First-principles data

With r²SCAN+U, we obtain for orthorhombic SrMnO2I in Cmcm, no. 63 a bulk modulus K of 48 GPa.
With DFT-HSE06, we obtain for the F_i–Lu_Hf complex in m-hafnium oxide (remark: Lu_Hf–F_i(0) can rearrange into a lower defect; the host may rearrange around Lu_Hf–F_i(0); Lu_Hf–F_i can rearrange into a lower defect; the host may rearrange around F_i(0); F_i can rearrange into a lower defect) an association energy (energy cost of separating the pair) for neutral defects of 0.84 eV.
Calculations on Ca4AuIn in P21/m with DFT-r2SCAN yield a C_abs/V of a small sphere in water (400–700 nm) of 41 μm²/μm³ and a C_abs/V of a small sphere in water (700–1350 nm) of 6.4 μm²/μm³.
Calculations on monoclinic Bi7SbSe12 in Pm, no. 6 with HSE06+D3(BJ) yield an electron band mass of 0.37 mₑ.
Calculations on orthorhombic Sn3CdTe4 in Cmmm, no. 65 with PET-OMAD-S (machine-learned potential) yield an enthalpy of formation of -0.29 eV per atom.
With DFT-HSE06, we obtain for TlBaYSi3O9 in P-1 (temperature: 300) a lattice thermal conductivity along the c axis at room temperature (BTE, HSE06) of 1.20 W m-1 K-1.
Calculations on amorphous silicon lanthanum aluminum oxynitride (La/(Si+La+Al) = 0.35, Al/(Si+La+Al) = 0.13, N/(N+O) = 0.37) with r²SCAN+rVV10 (remark: a learned potential made the glass) yield a Cahill-Watson-Pohl minimum thermal conductivity at room temperature of 0.98 W m-1 K-1, a high-temperature amorphous limit of thermal conductivity (Cahill–Pohl) of 1.1 W m-1 K-1, a longitudinal elastic wave speed of 5.59 km s⁻¹ and a transverse sound velocity of 3.01 km s⁻¹.
With HSE06+BSE, we obtain for monoclinic Cs2ThIBr5 in Cm, no. 8 (remark: doubtful) a binding energy Eb of the lowest-energy direct exciton of 1.505 eV, an optical gap (lowest bright exciton) of 3.562 eV and a 589 nm refractive index with excitonic contributions included of 2.006.
With DFT-r2SCAN, we obtain for a neutral Ag vacancy in Ag4(SO4)Te in P213 (site 12b at 0.03 0.1 0.29, Ag-rich) a formation enthalpy of 1.14 eV.
With DFT-r2SCAN, we obtain for monoclinic Tm2OS2 in P21/c, no. 14 (at 600 K) a lattice thermal conductivity κL of 2.0 W m-1 K-1, a kL (no isotope scattering) of 2.0 W m-1 K-1, a lattice contribution to the thermal conductivity with 100 nm grains of 1.6 W m-1 K-1, a thermal diffusivity due to phonons of 0.91 mm²/s, a volumetric heat capacity at constant volume of 2.18 MJ/(m³ K) and a heat-capacity-weighted anharmonic phonon linewidth as a percentage of frequency of 3.5.
With r²SCAN with HSE06 band edges, we obtain for a C_N center in hexagonal Ca6GaN5 in P63/mcm, no. 193 (site 6g at 0.7 0 0.25, in the growth that favours it most) an energy of formation for net charge +1 with the electron chemical potential at the VBM of 2.09 eV, an energy of formation for net charge 0 with the electron chemical potential at the VBM of 2.57 eV and an energy of formation for net charge -1 with the electron chemical potential at the VBM of 4.04 eV.
Calculations on a Te_i center in rhombohedral SnGeTe2 in R3m, no. 160 (in the growth that favours it most) with r²SCAN+rVV10 with HSE06 band edges (remark: further charges may be stable) yield a midgap formation energy of 1.19 eV.
With DFT-r2SCAN, we obtain for orthorhombic Y3MgZn in Cmcm, no. 63 an elastic stiffness C44 of 44.8 GPa, an elastic stiffness C55 of 22.3 GPa and an elastic stiffness C66 of 42.8 GPa.
Calculations on hexagonal Ga2TeSe in P63mc, no. 186 with mTASK yield an electron band mass of 0.36 mₑ.
Calculations on a V_Ir center in orthorhombic IrPTe in Pbca, no. 61 (in the growth that favours it most) with r²SCAN with HSE06 band edges (remark: further charges may be stable) yield an energy of formation for net charge 0 with the electron chemical potential at the VBM of 3.61 eV, an energy of formation for net charge -1 with the electron chemical potential at the VBM of 4.44 eV, an energy of formation for net charge -2 with the electron chemical potential at the VBM of 5.52 eV and an energy of formation for net charge -3 with the electron chemical potential at the VBM of 6.91 eV.
Calculations on Pmmn Ag3Sn (100) grown on P21/m V2O5 (001) with r²SCAN+rVV10 (remark: this method failed a lab check: work of separation) yield an interfacial work of separation of 0.927 J/m².